{"compound": "WMoIrPt", "space_group": "Pmm2", "method": "MACE-MPA-0 (machine-learned potential)", "unit cell volume (Z = 1) [Å³]": 60.41, "volume per atom [Å³]": 15.10}
{"compound": "La5AgTe4", "space_group": "C2/m", "method": "r²SCAN", "volume of the conventional unit cell [Å³]": 675.4, "number of atoms in the cell": 20, "volume per atom [Å³]": 33.77}